cubic Al4Ni11Cu [Pm-3m]
functional: PET-OMat-S (machine-learned potential)
volume of the unit cell: 181.8 Å³
number of atoms in the cell: 16
volume per atom: 11.36 Å³

tetragonal Pt3Mn2Mg [P4/mmm]
functional: r2SCAN
cell volume: 89.94 Å³
number of formula units Z: 1

orthorhombic ZnMg2S2Se [Cmc2_1]
functional: r2SCAN
unit cell volume (24 atoms): 546.0 Å³

triclinic Sn2TiHfSe8 [P-1]
functional: r²SCAN+D3(BJ)
cell volume: 305.4 Å³
number of formula units Z: 1
volume per atom: 25.45 Å³

cubic NbTaCaBaO6 [F-43m]
functional: r²SCAN+SOC
cell volume: 531.3 Å³
number of formula units Z: 4

tetragonal trinickel disulphide [P-42_1m]
functional: r2SCAN
conventional cell volume: 133.3 Å³
number of formula units Z: 2

cubic Pa3MnBa4O12 [Im-3m]
functional: r2SCAN
unit cell volume (40 atoms): 677.6 Å³

C22H16Ag4N14O12 [P-1]
functional: r²SCAN+rVV10
unit cell volume: 665.7 Å³
number of atoms in the cell: 68

tetragonal HfTi2BaO6 [P4/mmm]
functional: PBEsol
unit-cell volume (10 atoms): 116.2 Å³

orthorhombic SiZrO4 [Cmmm]
functional: PBE+U
volume of the conventional unit cell (Z = 2): 127.2 Å³

orthorhombic Ti2Cr2AgCuS8 [Imm2]
functional: CHGNet 0.3.0 (machine-learned potential)
cell volume V (28 atoms): 517.2 Å³

tetragonal ordered Mg0.5Cd0.5Te [P4/mmm]
functional: PBE
cell volume: 111.4 Å³
number of atoms in the cell: 4

cubic Pb3In [Pm-3m]
functional: r²SCAN+rVV10
cell volume V (Z = 1): 117.5 Å³
volume per atom: 29.38 Å³

monoclinic MnSb2Se4 [C2/m]
functional: r²SCAN+rVV10
conventional cell volume (Z = 4): 731.6 Å³

monoclinic La2CaO3Te [C2/m]
functional: r2SCAN
volume of the unit cell: 594.2 Å³
number of atoms in the cell: 28
volume per atom: 21.22 Å³

trigonal Ga2AlIn3Sb6 [P31m]
functional: HSE06
unit-cell volume (12 atoms): 384.0 Å³

monoclinic Al6N5As [Cm]
functional: PBEsol
cell volume V (Z = 2): 288.9 Å³

rhombohedral Ge5Se6 [R-3m]
functional: r²SCAN+rVV10
conventional cell volume (hexagonal axes): 733.8 Å³
number of atoms in the cell: 33

tetragonal Ni2ScSi2 [I4/mmm]
functional: SevenNet-l3i5 (machine-learned potential)
volume of the conventional unit cell: 139.4 Å³
number of formula units Z: 2

monoclinic ordered Sc3Al0.5Ga0.5Si2 [C2/m]
functional: HSE06
volume of the conventional unit cell (24 atoms): 447.4 Å³

tetragonal zirconium disulphide [P4_2/nmc]
functional: PET-MAD-S 1.6+D3(BJ) (machine-learned potential)
volume of the unit cell: 124.8 Å³
number of formula units Z: 2

orthorhombic PbMgCs2 [Cmcm]
functional: r2SCAN
cell volume: 783.9 Å³
number of atoms in the cell: 16
volume per atom: 48.99 Å³

monoclinic NbTaCd2O7 [Cm]
functional: r2SCAN
unit cell volume (22 atoms): 341.8 Å³

orthorhombic ZrSO5 [Pnma]
functional: PBE
unit cell volume: 461.9 Å³
number of atoms in the cell: 28
volume per atom: 16.50 Å³